1. Ca2Zn3Ge (Pmc21): r2SCAN unscreened plasma energy of free electrons 3.45 eV, least unscreened plasma energy over polarisations 2.56 eV, lowest plasmon 12.81 eV, sunlight absorbed by an opaque piece 45 %, daylight through a 10 nm film 19 %, width of hyperbolic range 0.00 eV
2. Ag2F7GaNi(0 0 1) surface (Imma, orthorhombic), outermost layer 4 F, subsurface Ag2Ga2, from the bulk band edges: HSE06 surface ionization energy 7.44 eV
3. Cl2IO2Rb (Cmcm, orthorhombic): r2SCAN+rVV10 field gradient Vzz (Rb) 8.60 ×10²¹ V/m², field gradient's asymmetry (Rb) 0.32, quadrupole coupling size (Rb) 27.8 MHz, highest NQR line (Rb) 14.1 MHz, field gradient Vzz (I) -53.0 ×10²¹ V/m², field gradient's asymmetry (I) 0.44
4. Pd4RhY5 (P4/mmm, tetragonal): r2SCAN+rVV10 density of states within about 0.2 eV of the Fermi level 0.548 states/eV per atom
5. β-ITe, CB electrons: r2SCAN + spin-orbit coupling (remark: The undoped crystal's own electrons and holes change the coefficient by 10 μV/K or more up to 10¹⁹ per cm³ at 900 K, and the second set's often at heavier doping and lower temperature too. Those values hang on the gap, and on giving electrons and holes the same relaxation time. r2SCAN usually makes a gap too narrow) Seebeck coefficient at 300 K (doping 1e+18 per cm³) -509 μV/K, Seebeck coefficient at 300 K (doping 1e+19 per cm³) -310 μV/K, Seebeck coefficient at 300 K (doping 1e+20 per cm³) -120 μV/K, Seebeck coefficient at 300 K (doping 1e+21 per cm³) -18 μV/K
6. B2Ge2O5 (P1, triclinic): r2SCAN (remark: signs depend on the cell's orientation) piezoelectric strain coefficient (d21) 0.3 pC/N, piezoelectric strain coefficient (d22) 5.4 pC/N, piezoelectric strain coefficient (d23) 0.0 pC/N, piezoelectric strain coefficient (d24) 2.7 pC/N, piezoelectric strain coefficient (d25) -1.7 pC/N, piezoelectric strain coefficient (d26) -10.8 pC/N
7. Ac2O7Zr2 (Fd-3m, cubic), temperature: 300 K: r2SCAN lattice thermal conductivity 2.9 W/(m K), isotopically pure lattice thermal conductivity 2.9 W/(m K), lattice thermal conductivity in 100 nm grains 2.2 W/(m K), lattice thermal diffusivity 1.3 mm²/s, isochoric heat capacity 2.24 MJ/(m³ K), heat capacity weighted anharmonic linewidth percent of frequency 3.3
8. CuGe3MgN5 (P21/c, monoclinic): r2SCAN magnetic moment 0.00 μB per atom
9. O8P2RbV (P21/c, monoclinic), Va_{O}, reduced coordinates (0.04, 0.02, 0.9), position 4e: r2SCAN with HSE06 band edges (remark: further charges may be stable) zero phonon line (hole capture at charge 0) 2.47 eV, relaxation energy (hole capture at charge 0) 0.84 eV, mean phonon energy (hole capture at charge 0) 93 meV, emission peak if radiative (hole capture at charge 0) 1.63 eV, emission width at 300 K (hole capture at charge 0) 0.68 eV
10. FK2RbTe (P4/mmm, tetragonal): HSE06 calculated band gap 3.23 eV
11. B6Co4O13 (I-43m, cubic): r2SCAN+U gap slope with pressure -8.5 meV/GPa, calculated gap slope with log volume 1.68 eV, calculated least direct gap slope with log volume 1.45 eV, log moment slope with log volume 0.09, hydrostatic bulk modulus 197 GPa
12. Ca2Pt3Si4Ti (P-4m2, tetragonal): r2SCAN interband ε2 (0.5 eV) 60, interband ε2 (0.75 eV) 36, interband ε2 (1 eV) 26, interband ε2 (1.25 eV) 21, interband ε2 (1.5 eV) 20, interband ε2 (2 eV) 25
13. GaNi2Zn (Fm-3m, cubic): r2SCAN colour CIELAB (L*) 75, colour CIELAB (a*) -3, colour CIELAB (b*) 19, colour CIELAB (C*) 19
14. zircon-type HfO4Si, nearest-neighbor H_{i}–V_{Si} pair: HSE06 (remark: v_Si(-4) may not be converged; v_Si can rearrange into a lower defect) binding energy (positive if they attract) (Fermi level at mid-gap) 3.83 eV, binding energy (positive if they attract) (Fermi level at the conduction band's bottom) -1.17 eV
15. As4SiSnZn2 (I-42m, tetragonal), CB electrons: HSE06 + spin-orbit coupling highest power factor over relaxation time (300 K) 4.6 ×10¹⁰ W/(m K² s), highest power factor over relaxation time (600 K) 16 ×10¹⁰ W/(m K² s), highest power factor over relaxation time (900 K) 36 ×10¹⁰ W/(m K² s)
16. Al2BaO4 (P212121, orthorhombic): r2SCAN powder d 0.05 pm/V, largest d with pump and harmonic polarised alike 0.07 pm/V, Miller ratio 0.008 pm/V
17. SrBaAsCl (R3m): PET-OMat-S (machine-learned potential) volume 34.9 Å³ per atom
18. PtGe on a ZnO(10-10) substrate: r2SCAN interface energy 1.16 J/m²
19. AsGeIr2 (Pmc21, orthorhombic): r2SCAN formation energy -0.33 eV per atom
20. natisite-type GeLi2O5Ti: r2SCAN+U shear modulus 57 GPa, Young's modulus 144 GPa
21. Mg8Pd2Sn (Imm2, orthorhombic), 119Sn Mössbauer spectrum: r2SCAN isomer shift against CaSnO3 or SnO2 (Sn) 1.95 mm/s, quadrupole splitting (Sn) -0.16 mm/s, field gradient Vzz (Sn) 1.92 ×10²¹ V/m², field gradient's asymmetry (Sn) 0.31
22. NaP (P212121, orthorhombic), C_{P}, 4a position with (x, y, z) = (0.11, 0.56, 0.53): HSE06 transition level above valence band (+1/0) 0.47 eV, transition level below conduction band (+1/0) 1.08 eV, transition level above valence band (0/-1) 0.89 eV, transition level below conduction band (0/-1) 0.66 eV
23. Chevrel phase CaMo6Se8, Te_{Se} (next to 1 Ca and 3 Mo), 1 out of 16: BLYP density of states within about 0.4 eV of the Fermi level 0.400 states/eV per atom
24. AlLaZn (Pnma, orthorhombic): r2SCAN shear modulus 41.4 GPa, Young's modulus 99.3 GPa, Poisson ratio 0.20, density 5.57 g/cm³, hydrostatic bulk modulus 53.9 GPa, universal anisotropy index 0.61
25. UB2 (P6/mmm): HISS density of states within about 0.2 eV of the Fermi level 0.387 states/eV per atom, mean Fermi velocity 5.171 10⁵ m/s
26. PbFCl-type ClEuO: r2SCAN electrons per atom (filled shells, Eu 5d) 1.2, band centre from the Fermi level (filled shells, Eu 5d) -2.87 eV, electrons per atom (filled shells, Eu 4f) 6.2, band centre from the Fermi level (filled shells, Eu 4f) -1.18 eV, electrons per atom (filled shells, O 2p) 4.8, band centre from the Fermi level (filled shells, O 2p) -2.13 eV
27. Fm-3m CaO(100) on Fm-3m YN(100): r2SCAN+rVV10 with HSE06 band edges valence offset (film less substrate) -2.53 eV, conduction offset (film less substrate) 1.72 eV
28. monoclinic CoGeO3, temperature: 600 K: r2SCAN+U lattice thermal conductivity within one 100 nm grain (a) 3.0 W/(m K), lattice thermal conductivity within one 100 nm grain (b) 2.7 W/(m K), lattice thermal conductivity within one 100 nm grain (c) 4.2 W/(m K)
29. AuMg6Pt2 (Immm, orthorhombic): r2SCAN electrons per atom (filled shells, Pt 5d) 9.6, band centre from the Fermi level (filled shells, Pt 5d) -3.30 eV, electrons per atom (filled shells, Au 5d) 9.9, band centre from the Fermi level (filled shells, Au 5d) -5.27 eV
30. Cl6Cs2NaSc (P4/mmm, tetragonal), P4/mmm configuration, 33% heteroatomic pairs: PBEsol volume 28.8 Å³ per atom
31. Co3Ni (Pmmn): LDA density of states within about 0.2 eV of the Fermi level 0.777 states/eV per atom, spin polarisation near the Fermi level -55.35 %, largest spin moment on one atom 1.569 μB
32. PSbSr3 (P21/c, monoclinic): r2SCAN+rVV10 bulk modulus 35 GPa